compound  space group  case  functional  remark  result
EuCs2F5  C2/m  -  r2SCAN  -  hull distance 2 meV/atom; cohesive energy 4.46 eV/atom; mass per unit volume 4.89 g/cc
Mn2YLaSi2C  Cm  -  r2SCAN  -  EFG tensor eigenvalue V_zz for C -2.03 ×10²¹ V/m²; quadrupole asymmetry parameter for carbon 0.48
ordered CaPd2Sn0.5Si1.5  P-4m2  -  r2SCAN  -  mean atoms-in-molecules (AIM) charge on Ca 1.43 e; mean atoms-in-molecules (AIM) charge on Pd -0.96 e; mean atoms-in-molecules (AIM) charge on Sn 0.36 e; mean atoms-in-molecules (AIM) charge on Si 0.20 e
PbLiP  R-3m  -  r2SCAN shifted to the HSE06 gap + spin-orbit coupling  -  long-wavelength limit of the optical refractive index n_∞ 3.78; ε_∞ 14.3; real refractive index (589 nm) 4.31; double refraction at long wavelengths 0.110; 589 nm birefringence 0.994; E_onset (direct absorption, α = 1/μm) 0.70 eV
GaGeSe  R-3m  at T = 300 K  r2SCAN+rVV10  -  third-order force as a percentage of the second-order force for classical thermal displacements 16; four-phonon scattering as a percentage of all scattering of heat-carrying phonons 7; percentage contribution of tunneling to thermal conductivity 0.00
NbCoSi  F-43m  +3% uniaxial strain along [111]  r2SCAN50  -  computed band gap 3.5 eV
n = 2 Ruddlesden–Popper Ti2Sr3O7  -  F_O, crystallographic site 4e at (0, 0, 0.31), synthesis conditions most favoring the defect  r2SCAN with HSE06 band edges  -  defect formation energy ΔH_D,q (q = +1, E_F = E_V) -3.53 eV; defect formation energy ΔH_D,q (q = 0, E_F = E_V) -0.09 eV
ReW2Ca2KO12  C2/c  -  r2SCAN  -  mean specific surface energy of the Wulff polyhedron 0.34 J m-2; Wulff area ratio A_{hkl}/A_total for the dominant form 55 %; flatness of the Wulff polyhedron 2.62; crystal elongation from the Wulff construction 1.03; sphericity of the Wulff shape 0.78; nanoparticle formation energy (size 5 nm) -2.539 eV/atom
MgZn2-type Os2Sc  -  -  r2SCAN  -  L* 83; colour parameter a* -1; b* 4; C* (CIELAB color) 4
GaNiO3  P-1  -  r2SCAN+U  -  electron density-of-states effective mass 4.8 m_e; effective density of states in the conduction band at 300 K 2.6e+20 per cm³; gap to the next-higher conduction band in the same spin channel 0.31 eV; effective hole mass 4.7 m_e; valence-band density-of-states effective mass 10 m_e; N_v at 300 K 8.5e+20 per cm³
AlCuRu2Sc4  R-3m  -  r2SCAN  -  G-modulus 44.5 GPa; Young modulus 119 GPa; negative ratio of transverse to axial strain 0.34; mass per unit volume 5.73 g/cc; K 121 GPa; elastic anisotropy (universal index) 0.48
Np3MnK4Te8  R-3m  237Np Mössbauer effect  r2SCAN+rVV10  -  isomer shift at Np nuclei (NpAl2 standard) 17 mm/s
Zn3TeS2  Cc  -  r2SCAN  -  largest linear electro-optic coefficient 2.68 pm/V; (n³r)_max 43.0 pm/V; largest electro-optic n³r normalised to the permittivity along the field 4.45 pm/V
W3NbCN3  Pmm2  -  PBEsol  -  lowest optical phonon frequency at Γ (imaginary shown as negative) 98.83 cm-1; λ 0.660; electronic mean free path at T = 300 K 5.346 nm
La4As3Se  P2/c  -  r2SCAN+SOC  -  mean density of states in a window of roughly ±0.4 eV centred on E_F 0.275 states/eV per atom
SnZr6O2F22  P63mc  -  r2SCAN  -  hull distance 0.0 meV/atom; cohesive energy 5.88 eV/atom; mass per unit volume 5.03 g/cc; DFT+SOC formation energy -3.863 eV/atom
Ga4MnZnSe8  P-4  -  r2SCAN+rVV10  -  EFG tensor eigenvalue V_zz for Zn 0.78 ×10²¹ V/m²; quadrupole asymmetry parameter for zinc 0.00; abs(C_Q) for Zn 2.31 MHz; highest pure quadrupole resonance frequency of zinc 0.692 MHz; EFG tensor eigenvalue V_zz for Mn 0.56 ×10²¹ V/m²; quadrupole asymmetry parameter for manganese 0.01
ZrMgN2  I41/amd  -  r2SCAN  -  band gap pressure coefficient -9.8 meV/GPa; computed V(dE_g/dV) 1.90 eV; computed direct-gap volume deformation potential a_V 1.90 eV; K 193 GPa
PdSrSb  P63/mmc  -  HSE06  -  computed band gap 0.0 eV
In5Y3O12  Ia-3d  at T = 300 K  r2SCAN  -  frequency ω at which the normalized cumulative κ_L of 100 nm grains reaches 50% 42 cm-1; frequency ω at which the normalized cumulative κ_L of 100 nm grains reaches 90% 169 cm-1
GaAs/Hg0.25Zn0.0625Mg0.6875S heterojunction, coherently strained to (110)-oriented GaAs  -  -  HSE06 + spin-orbit coupling  this method failed a lab check: barrier for electrons  conduction band offset of Hg0.25Zn0.0625Mg0.6875S with respect to GaAs -0.180 eV
SnZnF6  R-3  -  r2SCAN  -  average Bader volume per Zn atom 8.4 Å3; average Bader volume per Sn atom 9.2 Å3; average Bader volume per F atom 14.8 Å3
Ni14Y3Ca  R3m  -  r2SCAN  -  bulk resistivity times mean free path along the axis where the product is largest 21.9 ×10⁻¹⁶ Ω m²; degree of transport spin polarisation 23 %
B2S2O9  C2  under an applied pressure of 3 GPa  rev-vdW-DF2  -  conduction-band effective mass 0.68 m_e